Computed values

ZrPdGe (space group P63mc) / DFT (PBEsol) / bulk elastic modulus: 150 GPa
AgCu8 (space group I4/mmm) / EAM (force field) / bulk elastic modulus: 117 GPa